## Ca₂Pd₃Si₅ (Ibam)
r2SCAN meta-GGA results
bulk modulus: 114 GPa

## Y₅ScIn₆ (Immm)
r2SCAN meta-GGA results
states at the Fermi level: 0.51 per eV per atom

## Ga₂Ge₂O₇ (P2₁/c), positive charge carriers (holes)
HSE06 with spin–orbit coupling results
highest power factor over relaxation time (300 K): 31 ×10¹⁰ W/(m K² s)
highest power factor over relaxation time (600 K): 35 ×10¹⁰ W/(m K² s)
highest power factor over relaxation time (900 K): 34 ×10¹⁰ W/(m K² s)

## Mg(VO)₄(PO₄)₄ (P1)
r²SCAN+U results
energy above hull: 34 meV/atom
density: 3.37 g/cm³

## Cs₂AgBiF₆ (Fm3̄m)
HSE06 hybrid DFT results
theoretical band gap: 4.31 eV

## MgCdGe₂As₄ (I4̄)
HSE06 hybrid DFT results
volume: 25.0 Å³/atom

## MgCd2ZnTe4 (I-4)
r2SCAN meta-GGA results
bulk modulus: 42 GPa

## Cs₂W₃Mo₃Se₆ (P6̄)
r²SCAN+rVV10 results
volume: 25.4 Å³/atom

## RhSi₂ (Fm3̄m)
r2SCAN meta-GGA results
density: 5.88 g/cm³
energy above competing phases: 79 meV/atom
cohesive energy: 5.42 eV/atom
states at Fermi level: 0.32 per eV per atom

## Ag2GeTeS2 (Imm2)
HSE06 hybrid DFT results
theoretical band gap: 0.98 eV

## Rh6Sn5B2 (P-62m)
HSE06 with spin–orbit coupling results
undoped conductivity over relaxation time (300 K): 260 ×10¹⁸ per Ω m s
undoped conductivity over relaxation time (600 K): 270 ×10¹⁸ per Ω m s
undoped conductivity over relaxation time (900 K): 270 ×10¹⁸ per Ω m s

## monoclinic Y₂GeO₅ (101̄)/cubic KBr (100) interface
r²SCAN+rVV10 with HSE06 band edges results
valence offset (film less substrate): -0.09 eV
conduction offset (film less substrate): 0.26 eV

## KSc(SO₄)₂ (P3̄m1)
r2SCAN meta-GGA results
hole mass (in the ab plane): 4.2 m_e
hole mass (along c): 4.6 m_e

## trigonal Se
vdW-DF2 results
hole mass (harmonic mean over directions): 0.426 m_e
experimental value: hole mass = 1.4 m_e (trigonal, density-of-states)

## Y₃Rh₇P₄ (C2/m)
r2SCAN meta-GGA results
reflectance (450 nm): 46 %
reflectance (550 nm): 52 %
reflectance (633 nm): 52 %
reflectance (650 nm): 52 %

## NbAu₄ (I4/m), (110)-oriented surface, 13.5 Å film
HSE06 hybrid DFT results
density of states within about 0.2 eV of the Fermi level: 0.378 states/eV per atom

## SrAgSb (P6₃/mmc)
r²SCAN+rVV10 results
field gradient Vzz (Sb): -12.6 ×10²¹ V/m²
field gradient's asymmetry (Sb): 0.00
quadrupole coupling size (Sb): 165 MHz
highest NQR line (Sb): 49.6 MHz

## V₆TcRu (I4/mmm)
r2SCAN meta-GGA results
bulk modulus: 236 GPa

## LaPS₄ (P2₁/m)
r²SCAN+rVV10 results
mean Bader basin volume (La): 21.2 Å³
mean Bader basin volume (P): 9.8 Å³
mean Bader basin volume (S): 29.8 Å³

## Ag₂PbPuBr₈ (P1̄)
r²SCAN+rVV10 results
net magnetic moment: 0.33 μB/atom

## Ga₂Al₂AsSb₃ (P3m1), +2% biaxial strain in the (11-20) plane
r²SCAN+SOC results
volume: 28.5 Å³/atom

## CrRhF6 (P-31c), on the lattice of CuRhF6
r2SCAN meta-GGA results
largest spin moment on one atom: 2.836 μB

## Ca2ZrSe4 (Pbam), at 300 K
r²SCAN+rVV10 results
cubic forces at classical thermal displacements percent of harmonic: 20
four phonon percent of heat carrying phonons scattering: 18
tunnelling percent of conductivity: 20

## ordered Hf₀.₅Ti₁.₅Al (P3̄m1)
r2SCAN meta-GGA results
quadrupole coupling size (Al): 3.54 MHz
highest NQR line (Al): 1.06 MHz